[PBEsol] Fe2SnF6 (space group #12) (remark: doubtful: the cells may differ in a second way, such as a distortion that only some of them made, so their differences needn't come from the stated change): calculated energy gap = 0.5 eV
[HSE06] Ag4In4S6TeSe (space group #1): calculated energy gap = 1.3 eV
[HSE06] ZnIn2SeTe3 (space group #82), random-alloy phase: calculated energy gap = 1.6 eV
[r²SCAN+D3(BJ)] ReMoS3Te (space group #156), at 1.5 GPa: calculated energy gap = 0.0 eV
[HSE06] Bi5O7F (space group #2): calculated energy gap = 3.7 eV
[DD-r²SCANH] Pt2SeS (space group #69), -1.5% uniaxial strain along [100]: calculated energy gap = 1.0 eV
[HSE06] Cu2SiTe2Se (space group Cmc21): calculated energy gap = 1.1 eV
[HSE06] cubic barium disilicide: calculated energy gap = 0.4 eV; vs experiment: BaSi2 (orthorhombic BaSi2 type, Pnma): band gap 1.3 eV (300 K, indirect)
[HSE06] SbBrF2 (space group #14): calculated energy gap = 4.9 eV
[G0W0@PBE] hexagonal lanthanum oxysulfide, on the r2SCAN structure: calculated energy gap = 4.6 eV
[HISS+SOC] TaAgCu2 (space group #123): calculated energy gap = 0.0 eV
[HSE06] magnesium metavanadate (MgV2O6) (space group #12) (remark: doubtful: this method may have relaxed the cell to another structure than the given one): calculated energy gap = 4.2 eV
[r²SCAN+rVV10] La4RhPTe2 (space group P2/m): calculated energy gap = 0.0 eV
[DD-r²SCANH with spin-orbit coupling] wurtzite GaN (space group P63mc): calculated energy gap = 3.7 eV; vs experiment: band gap 3.4 eV (hexagonal)
[r2SCAN] La4RhSn (space group #15): calculated energy gap = 0.0 eV
[HSE06] CoRuP (space group #129): calculated energy gap = 0.0 eV
[TM] BaAu3In3 (space group #59): calculated energy gap = 0.0 eV
[HSE06] CoSn(PO4)2 (space group #11): calculated energy gap = 3.5 eV
[HSE06] CdPu2O8 (space group #12): calculated energy gap = 2.5 eV
[GW (G0W0@r²SCAN)] triclinic CaSi2O5: calculated energy gap = 8.3 eV
[AM05] Sn2Ge4SiC (space group #42), +2.4% uniaxial strain along [001], other dimensions held: calculated energy gap = 0.0 eV
[PBE0] cesium metavanadate (CsVO3) (space group #57), on the r2SCAN structure (remark: it relaxed far from the starting structure): calculated energy gap = 5.5 eV; vs experiment: optical gap 3.4 eV (absorption edge, approximate)
[r²SCAN+U+rVV10] CsMnIn2Cl5 (space group #140): calculated energy gap = 2.8 eV
[HSE06] Cs6SrBr8 (space group #148): calculated energy gap = 5.4 eV
[HSE06] GeSi6C (space group #38): calculated energy gap = 0.0 eV
[HSE06] Li2TlSbBr6 (space group #148): calculated energy gap = 3.0 eV
[rVV10] Au2Al2Se3S (space group Pm): calculated energy gap = 1.3 eV
[HSE12s] Au4Si (space group #20), (001) surface, 11.7 Å film: calculated energy gap = 0.0 eV
[HSE06] Ni2In-type CaF2 (space group P63/mmc): calculated energy gap = 8.3 eV; vs experiment: CaF2 (Fm-3m): band gap 12.0 eV (approximate value)
[r2SCAN] Cu2ZnIn2S5 (space group #8): calculated energy gap = 0.3 eV
[HSE06] CoIr3 (space group Imm2): calculated energy gap = 0.0 eV
[AM05] CdZnSn2Sb4 (space group I-4): calculated energy gap = 0.0 eV